First-principles data

- quartz-type boron orthophosphate in P3_121, trigonal: PET-MAD corrected by r2SCAN, by classical dynamics at 300 K linear thermal expansion coefficient at 300 K from molecular dynamics with a DFT-corrected potential 10.3 ×10⁻⁶ K⁻¹
- orthorhombic Ba2SrTi3O9 in Cmm2, orthorhombic: PET-MAD corrected by r2SCAN, by classical dynamics at 300 K linear thermal expansion coefficient at 300 K from molecular dynamics with a DFT-corrected potential 5.2 ×10⁻⁶ K⁻¹